{"compound": "Lu2Se3", "space_group": "R-3", "system": "same cell size and shape as Sc2Se3", "method": "HSE", "theoretical band gap [eV]": 2.13}